Calculated properties

DFT (r2SCAN) gives Nb$_{3}$V$_{3}$Ir$_{2}$ [R32] an energy above hull of 48 meV/atom, a cohesive energy of 6.42 eV/atom, a states at Fermi level of 0.53 per eV per atom, an unenhanced Sommerfeld coefficient of 9.92 mJ/(mol K²), a density of 11.06 g/cm³ and a formation energy with spin-orbit coupling of -0.487 eV/atom.
r2SCAN+U gives ZnMn$_{2}$CrO$_{6}$ [P1] an energy above hull of 57 meV/atom, a states at Fermi level of 0.07 per eV per atom, an unenhanced Sommerfeld coefficient of 1.6 mJ/(mol K²) and a density of 5.42 g/cm³.
r2SCAN+U predicts that CuMn$_{3}$O$_{8}$ [R$\bar{3}$m] has an energy above hull of 141 meV/atom, a states at Fermi level of 0.06 per eV per atom, an unenhanced Sommerfeld coefficient of 1.7 mJ/(mol K²) and a density of 4.50 g/cm³.
DFT (r2SCAN) gives BaMgZnSn$_{2}$ [I$\bar{4}$m2] an energy above hull of 46 meV/atom, a cohesive energy of 2.84 eV/atom, a states at Fermi level of 0.18 per eV per atom, an unenhanced Sommerfeld coefficient of 2.15 mJ/(mol K²), a density of 5.57 g/cm³ and a formation energy with spin-orbit coupling of -0.496 eV/atom.
DFT (r2SCAN) predicts that Y$_{2}$Ni$_{4}$ZnP$_{3}$ [P$\bar{4}$m2] has an energy above hull of 41 meV/atom, a cohesive energy of 4.83 eV/atom, a states at Fermi level of 0.43 per eV per atom, an unenhanced Sommerfeld coefficient of 10.0 mJ/(mol K²) and a density of 6.64 g/cm³.
DFT (r2SCAN) gives CrMn$_{4}$Rh$_{10}$Ga$_{5}$ [R$\bar{3}$m] an energy above hull of 0.0 meV/atom, a cohesive energy of 4.91 eV/atom, a states at Fermi level of 0.28 per eV per atom, an unenhanced Sommerfeld coefficient of 13.2 mJ/(mol K²) and a density of 10.03 g/cm³.
DFT (r2SCAN) gives Co$_{3}$Ni$_{2}$Pt$_{4}$ [C2/m] an energy above hull of 19 meV/atom, a cohesive energy of 5.25 eV/atom, a states at Fermi level of 0.69 per eV per atom, an unenhanced Sommerfeld coefficient of 14.58 mJ/(mol K²), a density of 15.25 g/cm³ and a formation energy with spin-orbit coupling of -0.108 eV/atom.
r2SCAN+rVV10 gives InGaBi [P2$_{1}$/m] an energy above hull of 83 meV/atom, a cohesive energy of 2.69 eV/atom, a states at Fermi level of 0.42 per eV per atom, an unenhanced Sommerfeld coefficient of 2.94 mJ/(mol K²), a density of 8.41 g/cm³ and a formation energy with spin-orbit coupling of 0.066 eV/atom.